Simulation summary

[PBEsol+DMFT] PdPtNiTe6 (P312): Sommerfeld constant = 10.710 mJ/(mol K²)
[DFT (r2SCAN)] AgCuRh2Sc4 (R-3m): distance to the convex hull = 32 meV/atom, crystal binding energy relative to isolated atoms = 4.86 eV per atom, Fermi-level density of states = 0.61 per eV per atom, unenhanced Sommerfeld coefficient γ = 11.52 mJ/(mol K²), density = 6.62 g/cm3